Calculated properties

According to r²SCAN with spin–orbit coupling, F₆Hg₃O₂Si (P-3m1) has a SOC-induced valence-band spin splitting of 0.00 meV, a valence-band spin-splitting coefficient α of 0.00 eV Å, a spin splitting of the conduction band of 0.00 meV and a coefficient α of the linear-in-k spin splitting in the conduction band of 0.00 eV Å.
At the r²SCAN with spin–orbit coupling level, C₁₃H₁₃BrO₄S (P-1) shows a SOC-induced valence-band spin splitting of 0.00 meV, a valence-band spin-splitting coefficient α of 0.00 eV Å, a spin splitting of the conduction band of 0.00 meV and a coefficient α of the linear-in-k spin splitting in the conduction band of 0.00 eV Å.
At the r²SCAN with spin–orbit coupling level, Ir₄RaS₈ (C2/m) shows a SOC-induced valence-band spin splitting of 0.00 meV, a valence-band spin-splitting coefficient α of 0.00 eV Å, a spin splitting of the conduction band of 0.00 meV and a coefficient α of the linear-in-k spin splitting in the conduction band of 0.00 eV Å.
According to r²SCAN with spin–orbit coupling, C₁₄H₁₅Cl₂NS (P-1) has a SOC-induced valence-band spin splitting of 0.00 meV, a valence-band spin-splitting coefficient α of 0.00 eV Å, a spin splitting of the conduction band of 0.00 meV and a coefficient α of the linear-in-k spin splitting in the conduction band of 0.00 eV Å.
According to r²SCAN with spin–orbit coupling, Cs₂MoNiSe₄ (Fddd) has a SOC-induced valence-band spin splitting of 0.00 meV, a valence-band spin-splitting coefficient α of 0.00 eV Å, a spin splitting of the conduction band of 0.00 meV and a coefficient α of the linear-in-k spin splitting in the conduction band of 0.00 eV Å.
According to r²SCAN with spin–orbit coupling, AlF₆HgTl (Imma) has a SOC-induced valence-band spin splitting of 0.00 meV, a valence-band spin-splitting coefficient α of 0.00 eV Å, a spin splitting of the conduction band of 0.00 meV and a coefficient α of the linear-in-k spin splitting in the conduction band of 0.00 eV Å.
According to r²SCAN with spin–orbit coupling, AlIr₂SbTa₂ (I-42d) has a SOC-induced valence-band spin splitting of 0.00 meV, a spin splitting of the conduction band of 0.00 meV and a coefficient α of the linear-in-k spin splitting in the conduction band of 0.05 eV Å.
According to r²SCAN with spin–orbit coupling, B₄Ba₅F₂O₁₂Zn₂ (C2/c) has a SOC-induced valence-band spin splitting of 0.00 meV, a valence-band spin-splitting coefficient α of 0.00 eV Å, a spin splitting of the conduction band of 0.00 meV and a coefficient α of the linear-in-k spin splitting in the conduction band of 0.00 eV Å.